Task: estimate the perturbation theory (r²SCAN) result for CdMgSb<sub>2</sub> (P2<sub>1</sub>2<sub>1</sub>2<sub>1</sub>) (temperature: 300, bands: hse06, carriers: electrons, doping: 19).
Answer: high-frequency dielectric constant used as input to AMSET 15.8

Task: estimate the perturbation theory (r²SCAN) result for MgCd7O8 (P3m1).
Answer: high-frequency dielectric constant used as input to AMSET 5.6

Q: What does perturbation theory (r²SCAN) give for AlPTe<sub>4</sub> (P-42c) (temperature: 900, bands: hse06, carriers: electrons, doping: 19)?
A: The high-frequency dielectric constant used as input to AMSET is 9.3.

Task: estimate the perturbation theory (r²SCAN) result for Cd2SeS (P3m1).
Answer: high-frequency dielectric constant used as input to AMSET 5.9

Task: estimate the perturbation theory (r²SCAN) result for As<sub>4</sub>HgZn (P4<sub>1</sub>) (temperature: 600, bands: hse06, carriers: electrons, doping: 19).
Answer: high-frequency dielectric constant used as input to AMSET 12.8

Task: estimate the perturbation theory (r²SCAN) result for chalcopyrite silver gallium selenide (I-42d) (temperature: 600, bands: hse06, carriers: holes, doping: 19).
Answer: high-frequency dielectric constant used as input to AMSET 7.8

Q: What does perturbation theory (r²SCAN) give for ZrSe2 (P-3m1) (temperature: 600, bands: hse06, carriers: electrons, doping: 19)?
A: The high-frequency dielectric constant used as input to AMSET is 10.6.